First-principles data

Q: What does DFT-PBEsol give for ZrCuGe [Pnma, no. 62]?
A: The ΔE<sub>f</sub> is -0.7 eV per atom.

Q: What does DFT (r2SCAN) give for Na<sub>5</sub>Pr<sub>4</sub>Ge<sub>4</sub>O<sub>16</sub>F [I-4, no. 82]?
A: The shear modulus μ is 37.6 GPa, the modulus of elasticity in tension is 98.7 GPa, the transverse contraction ratio is 0.31, the ρ is 4.92 g/cc, the bulk modulus under hydrostatic loading is 88.4 GPa and the A<sub>U</sub> is 0.10.

Task: estimate the r2SCAN+rVV10 result for Ag<sub>2</sub>ZrCl<sub>6</sub> [P4<sub>2</sub>/mnm, no. 136].
Answer: volume per atom 25 Å^3/atom

Q: What does r2SCAN+rVV10 give for RbUI2Br8 [P-1]?
A: The theoretical minimum direct band gap is 1.30 eV and the theoretical E<sub>g</sub> (with SOC) is 1.06 eV.

Q: What does GW (G0W0@r2SCAN) give for ordered Cd<sub>0.5</sub>Zn<sub>0.5</sub>Te [Pmm2, no. 25] (+2% biaxial strain parallel to (001))?
A: The theoretical direct band gap is 1.801 eV.

Task: estimate the DFT (r2SCAN) result for KCdClF<sub>2</sub> [P4/mmm, no. 123].
Answer: m*<sub>DOS</sub> (electrons) 0.41 m_e, electron effective density of states (Nc) at 300 K 6.6e+18 cm⁻³, spacing of the two lowest CBs 3.65 eV, effective mass of holes 1.0 m_e, valence-band density-of-states effective mass 4.1 m_e and effective density of states in the valence band at 300 K 2.1e+20 cm⁻³

Task: estimate the PET-OMAD-S (machine-learned potential) result for Ag<sub>2</sub>Pt<sub>5</sub>Cu [I4/mmm, no. 139].
Answer: volume per atom 15 Å^3/atom

Q: What does DFT (r2SCAN) give for NdMnSbO [P4/nmm, no. 129]?
A: The 298 K rms displacement ⟨u_c²⟩^(1/2) of oxygen atoms is 0.100 Å and the O RMS displacement ⊥ c at 298 K is 0.077 Å.

Task: estimate the r2SCAN+rVV10 result for Zn4MnSe5 [I-4].
Answer: ΔE<sub>f</sub> -0.8 eV per atom

Task: estimate the DFT (r2SCAN) result for RhIr<sub>4</sub>Ga<sub>5</sub> [P4/mmm, no. 123].
Answer: 11 component of the elastic stiffness tensor in Voigt notation 343 GPa, 12 component of the elastic stiffness tensor in Voigt notation 187 GPa, 13 component of the elastic stiffness tensor in Voigt notation 195 GPa, 33 component of the elastic stiffness tensor in Voigt notation 318 GPa, 44 component of the elastic stiffness tensor in Voigt notation 74.1 GPa and 66 component of the elastic stiffness tensor in Voigt notation 74.7 GPa

Task: estimate the r2SCAN+rVV10 result for C7H7NO2S [P21/c].
Answer: Bader partial charge averaged over C sites -0.03 e, Bader partial charge averaged over H sites 0.10 e, Bader partial charge averaged over O sites -0.53 e, Bader partial charge averaged over N sites 0.30 e and Bader partial charge averaged over S sites 0.28 e

Q: What does hybrid DFT (HSE06) give for ErBiCl6 [Amm2] (remark: 4f levels left out)?
A: The theoretical minimum direct band gap is 4.26 eV.

Task: estimate the hybrid DFT (HSE06) result for Pb<sub>4</sub>SnTe<sub>5</sub> [R-3m, no. 166] (-2% biaxial strain parallel to (0001)).
Answer: theoretical bandgap 0.6 eV
When Pb0.8Sn0.2Te (alloy, Fm-3m) is measured, the band gap is 0.21 eV (300 K, p-type, electrolyte contact, near-surface region, capacitance-voltage extrapolation).

Q: What does PET-OMat-S (machine-learned potential) give for ZrNbN [P4/nmm, no. 129]?
A: The ΔE<sub>f</sub> is -1.2 eV per atom.

Q: What does r2SCAN+rVV10 shifted to the HSE06 gap give for CrC3N3H6S6 [R-3]?
A: The photon energy hν at the 1 per micron onset of direct absorption is 3.55 eV, the theoretical absorption edge offset above E<sub>g</sub> is 0.04 eV, the photon energy hν at the 10 per micron onset of direct absorption is 3.84 eV, the direct-transition absorption coefficient α(589 nm) is 0.00 per μm and the ideal solar conversion efficiency of a 0.5 micron thick PV cell without phonon-assisted absorption is 1.1 %.

Task: estimate the r2SCAN+rVV10 result for monoclinic C3H4EuN4O3 [P21/c].
Answer: net magnetic moment μ 0.5 μ_B/atom